DFT results

orthorhombic CoMg3Si2O8 [Pmc2_1, orthorhombic] was studied in SevenNet-l3i5 (machine-learned potential), where its conventional cell volume (Z = 2) equals 301.0 Å³. tetragonal NbTaN2 [P4/mmm, tetragonal] was studied in DFT (r2SCAN), where its conventional cell volume (4 atoms) equals 42.81 Å³. Within WC, orthorhombic ZnGeN2 [Pna21] is found to have a conventional cell volume (16 atoms) of 183.5 Å³. Within rev-vdW-DF2, tetragonal lead selenide (PbSe) [I4/mmm, tetragonal] is found to have a conventional cell volume (4 atoms) of 117.4 Å³.